Calculated properties

MgGa2SnAs4 (I-42m, no. 121) (at 600 kelvin) was studied in r2SCAN+rVV10, where its lattice thermal conductivity within one 100 nm grain (a) equals 4.0 W/(m K), its lattice thermal conductivity within one 100 nm grain (b) equals 4.0 W/(m K) and its lattice thermal conductivity within one 100 nm grain (c) equals 3.5 W/(m K).